First-principles data

At the DFT (PBEsol) level, δ-HAlO2 [Pmn2_1] shows a conventional cell volume (Z = 2) of 55.92 Å³.
At the PET-MAD-S 1.6+D3(BJ) (machine-learned potential) level, AgAlSiSe4 [I-4] shows a volume of the conventional unit cell of 337.0 Å³, a number of formula units Z of 2 and a volume per atom of 24.07 Å³.
According to r2SCAN meta-GGA, trigonal YGeRuO6 [P312] has a conventional cell volume (9 atoms) of 106.7 Å³.
At the DFT (PBE) level, InGaAsSb [Pmm2] shows a unit-cell volume of 118.9 Å³, a number of formula units Z of 1 and a volume per atom of 29.74 Å³.
At the rVV10 level, monoclinic C10H16N4O4 [P2_1/c] shows a unit cell volume (Z = 2) of 627.9 Å³.
According to r2SCAN+rVV10, monoclinic C4H2Cl2N4O2 [C2/c] has a volume of the conventional unit cell of 1422 Å³ and a number of formula units Z of 8.
According to MACE-MPA-0 (machine-learned potential), orthorhombic YRu2Si2 [Fmmm] has a cell volume V of 339.0 Å³ and a number of atoms in the cell of 20.
According to DFT (PBEsol), tetragonal CrPt [P4/mmm] has a cell volume (Z = 1) of 26.92 Å³ and a volume per atom of 13.46 Å³.
According to r2SCAN+rVV10, monoclinic Sr3BrCl5 [C2/m] has a unit cell volume (Z = 4) of 1215 Å³.
At the HSE12 level, rhombohedral InAl4N3As2 [R3m] shows a conventional cell volume (hexagonal axes) of 470.6 Å³ and a number of formula units Z of 3.
At the r2SCAN+D3(BJ)-ATM level, tetragonal TiZrSn2Bi2 [P4mm] shows a unit cell volume of 142.5 Å³ and a number of formula units Z of 1.
According to DFT (PBEsol), orthorhombic OsSb4 [C222_1] has a cell volume V (20 atoms) of 504.8 Å³.
According to PBE+D3, zinc-blende cadmium(II) sulfide has a conventional cell volume of 200.6 Å³ and a number of atoms in the cell of 8.
At the DFT (PBEsol) level, orthorhombic ZrFeP [Pnma] shows a unit cell volume of 162.6 Å³ and a number of atoms in the cell of 12.
At the r2SCAN+rVV10 level, monoclinic C10H8Br2HgN2S2 [C2/c] shows a conventional cell volume (100 atoms) of 1424 Å³.
According to r2SCAN meta-GGA, monoclinic Ba3YWAs5 [P2_1/c] has a volume of the conventional unit cell (40 atoms) of 1298 Å³.
At the r2SCAN meta-GGA level, tetragonal CaNb2Ga4 [I4/mmm] shows a volume of the conventional unit cell (Z = 2) of 255.4 Å³ and a volume per atom of 18.24 Å³.
According to DFT (PBEsol), orthorhombic MoNAs [Cmc2_1] has a unit cell volume of 147.4 Å³ and a number of atoms in the cell of 12.
At the ADP (force field) level, orthorhombic ZrNb2 [Fmmm] (remark: doubtful: it relaxed to a cell whose proportions differ from the given one's by over 8%) shows a cell volume (Z = 4) of 232.6 Å³.
According to PET-OMat-S (machine-learned potential), antiperovskite Ca3SbN has a conventional cell volume of 115.6 Å³ and a number of atoms in the cell of 5.
At the PET-OMat-S (machine-learned potential) level, orthorhombic Cu2MnSn [Ama2] (remark: not the ground state) shows a unit cell volume of 238.1 Å³, a number of formula units Z of 4 and a volume per atom of 14.88 Å³.
At the r2SCAN meta-GGA level, orthorhombic Ti2Ir2AlB2 [Cmmm] shows a unit cell volume (14 atoms) of 164.2 Å³.
According to MACE-MPA-0 (machine-learned potential), NiFe [P4/nmm] has a cell volume V (Z = 2) of 46.09 Å³.
At the r2SCAN+SOC level, MoIrGeSi [P4mm] shows a cell volume V of 55.96 Å³, a number of formula units Z of 1 and a volume per atom of 13.99 Å³.